Formula & Symmetry & Theory & Result \\
\hline
tetragonal NbIn2 & P4/mmm & PBEsol & unit cell volume (Z = 1) 63.17 Å³ \\
In6GaAlAs8 & Pm & PBEsol & unit cell volume 429.7 Å³; number of formula units Z 1 \\